LiTaO3 in R3c, Cu migration by the interstitial mechanism, rhombohedral, charge +2, unpaired electrons: 1 / hybrid DFT (HSE06) / migration barrier (within the (0 0 1) plane): 1.09 eV
hexagonal BN, H diffusing interstitially, q=-1 / RPA+ on r2SCAN's orbitals (remark: this method missed its lab check) / migration barrier (within the (0 0 1) plane): 0.44 eV